Simulation summary

r2SCAN+U+rVV10 run on Tl2MnSnI6 [R3] finished: hole mass (in the ab plane) = 1.9 m_e, hole mass (along c) = 1.9 m_e
RPBE run on Sb8Te3 [R-3m] (remark: on (0001)) finished: double layer's capacitance in RPBE = 11.3 μF/cm², potential of zero charge in RPBE = -0.58 V
r2SCAN meta-GGA run on Li3Bi2PuS6 [C2/m] finished: electron density of states mass = 5.5 m_e, effective density of conduction states at 300 K = 3.2e+20 per cm³, distance to the next conduction band of its spin = 0.01 eV, hole density of states mass = 24 m_e, effective density of valence states at 300 K = 3e+21 per cm³, distance to the next valence band of its spin = 0.14 eV
r2SCAN meta-GGA run on Mn3Fe [P21/m] finished: nearest neighbours (Mn–Fe) = 2.50 Å, nearest neighbours (Mn–Mn) = 2.52 Å